Compound	Space group	Functional	Result
zirconium tin carbide MAX phase	P63/mmc	vdW-DF2	elastic constant C33 203 GPa; elastic constant C44 71.4 GPa; elastic constant C66 66.7 GPa
YTaPt2Sn2	Pmn21	r²SCAN	field gradient Vzz (Y) 2.39 ×10²¹ V/m²; field gradient's asymmetry (Y) 0.88; field gradient Vzz (Ta) 4.54 ×10²¹ V/m²; field gradient's asymmetry (Ta) 0.94; quadrupole coupling size (Ta) 348 MHz; highest NQR line (Ta) 67.5 MHz